BaAl₂Se₄ in Cccm, orthorhombic, mobile electrons / HSE06 + SOC / thermopower at 300 K for a doping level of 1e+18 cm⁻³: -411 uV/K / thermopower at 300 K for a doping level of 1e+19 cm⁻³: -220 uV/K / thermopower at 300 K for a doping level of 1e+20 cm⁻³: -76 uV/K
CaSb₂Te₄ in R3̄m, rhombohedral, mobile electrons / HSE06 + SOC / thermopower at 300 K for a doping level of 1e+18 cm⁻³: -292 uV/K / thermopower at 300 K for a doping level of 1e+19 cm⁻³: -128 uV/K / thermopower at 300 K for a doping level of 1e+20 cm⁻³: -48 uV/K
ZnGaAlTe₂Se₂ in P1, triclinic, p-type carriers / r2SCAN + SOC / thermopower at 300 K for a doping level of 1e+18 cm⁻³: 451 uV/K / thermopower at 300 K for a doping level of 1e+19 cm⁻³: 261 uV/K / thermopower at 300 K for a doping level of 1e+20 cm⁻³: 112 uV/K / thermopower at 300 K for a doping level of 1e+21 cm⁻³: 52 uV/K
monoclinic GeAs in C2/m, electrons / HSE06 + SOC / thermopower at 300 K for a doping level of 1e+18 cm⁻³: -328 uV/K / thermopower at 300 K for a doping level of 1e+19 cm⁻³: -212 uV/K / thermopower at 300 K for a doping level of 1e+20 cm⁻³: -140 uV/K / thermopower at 300 K for a doping level of 1e+21 cm⁻³: -49 uV/K